Crystal, Symmetry, Method, Result
Ba3La7Cr7Ti3O30, P1, r2SCAN+U, volume 12.1 Å³ per atom
TiMn7Ca4Sr4O24, #8, r2SCAN+U, nearest neighbours (Mn–O) 1.85 Å; nearest neighbours (Ti–O) 1.91 Å; nearest neighbours (Ca–O) 2.37 Å; nearest neighbours (Sr–O) 2.45 Å